DFT results

## Si2GeO6 (C2)
GGA-PBE results
mixing energy relative to SiO2 and GeO2 in the P3221 structure: 11.98 meV atom⁻¹